Calculated properties

crystal & functional & remark & result \\
\hline
a-Ge27S73 & r²SCAN+rVV10 & a learned potential made the glass & average Born effective charge of Ge 2.42 e; average Born effective charge of S -0.90 e \\
a-(Al2O3)0.439(MgO)0.245(GeO2)0.201(SiO2)0.115 & r²SCAN+rVV10 & a learned potential made the glass & average Born effective charge of Al 2.75 e; average Born effective charge of Ge 3.23 e; average Born effective charge of Mg 2.07 e; average Born effective charge of O -1.80 e; average Born effective charge of Si 3.22 e \\
a-Al0.76Hf0.13Zr0.11O0.861N0.506 & r²SCAN+rVV10 & a learned potential made the glass & average Born effective charge of Al 2.76 e; average Born effective charge of Hf 4.53 e; average Born effective charge of N -2.57 e; average Born effective charge of O -2.17 e; average Born effective charge of Zr 4.38 e \\
a-(Nb2O5)0.729(Ta2O5)0.14(TiO2)0.131 & r²SCAN+rVV10 & a learned potential made the glass & average Born effective charge of Nb 6.32 e; average Born effective charge of O -2.54 e; average Born effective charge of Ta 6.34 e; average Born effective charge of Ti 5.48 e \\
amorphous Hf57Si35Mg8 oxide & r²SCAN+rVV10 & a learned potential made the glass & average Born effective charge of Hf 4.71 e; average Born effective charge of Mg 2.15 e; average Born effective charge of O -2.12 e; average Born effective charge of Si 3.46 e \\
a-Ge12Si28Sb14Se46 & r²SCAN+rVV10 & a learned potential made the glass & average Born effective charge of Ge 1.06 e; average Born effective charge of Sb 0.42 e; average Born effective charge of Se -1.45 e; average Born effective charge of Si 1.76 e \\
a-Zr0.7Y0.21Hf0.09O1.676N0.146 & r²SCAN+rVV10 & a learned potential made the glass & average Born effective charge of Hf 5.02 e; average Born effective charge of N -3.21 e; average Born effective charge of O -2.59 e; average Born effective charge of Y 3.92 e; average Born effective charge of Zr 5.06 e \\
glassy Sn-Zn-W-O (cation ratio Sn:Zn:W = 58:27:15) & r²SCAN+rVV10 & a learned potential made the glass & average Born effective charge of O -2.08 e; average Born effective charge of Sn 4.18 e; average Born effective charge of W 5.80 e; average Born effective charge of Zn 2.28 e \\
a-Hf0.52Sr0.39Y0.09O1.406N0.106 & r²SCAN+rVV10 & a learned potential made the glass & average Born effective charge of Hf 4.46 e; average Born effective charge of N -2.84 e; average Born effective charge of O -2.38 e; average Born effective charge of Sr 2.54 e; average Born effective charge of Y 3.65 e \\
amorphous Si70Al30 oxynitride with 31% N & r²SCAN+rVV10 & a learned potential made the glass & average Born effective charge of Al 2.77 e; average Born effective charge of N -2.14 e; average Born effective charge of O -1.82 e; average Born effective charge of Si 3.22 e \\
a-(MgO)0.45(Al2O3)0.183(SiO2)0.367 & r²SCAN+rVV10 & a learned potential made the glass & average Born effective charge of Al 2.65 e; average Born effective charge of Mg 2.02 e; average Born effective charge of O -1.74 e; average Born effective charge of Si 3.05 e \\
a-(In2O3)0.79(Ga2O3)0.21 & r²SCAN+rVV10 & a learned potential made the glass & average Born effective charge of Ga 3.01 e; average Born effective charge of In 3.26 e; average Born effective charge of O -2.14 e \\
a-(SnO2)0.73(ZnO)0.27 & r²SCAN+rVV10 & a learned potential made the glass & average Born effective charge of O -2.07 e; average Born effective charge of Sn 4.08 e; average Born effective charge of Zn 2.26 e \\
amorphous Ta56Pb29Ti8Ge7 oxide & r²SCAN+rVV10 & a learned potential made the glass & average Born effective charge of Ge 3.92 e; average Born effective charge of O -2.47 e; average Born effective charge of Pb 3.22 e; average Born effective charge of Ta 5.88 e; average Born effective charge of Ti 4.62 e \\
a-Al0.39Si0.31Hf0.21Zr0.09O0.829N0.651 & r²SCAN+rVV10 & a learned potential made the glass & average Born effective charge of Al 2.85 e; average Born effective charge of Hf 4.46 e; average Born effective charge of N -2.54 e; average Born effective charge of O -2.17 e; average Born effective charge of Si 3.22 e; average Born effective charge of Zr 4.46 e \\
a-Si0.91Zr0.09O1.021N0.653 & r²SCAN+rVV10 & a learned potential made the glass & average Born effective charge of N -2.22 e; average Born effective charge of O -1.87 e; average Born effective charge of Si 3.26 e; average Born effective charge of Zr 4.18 e \\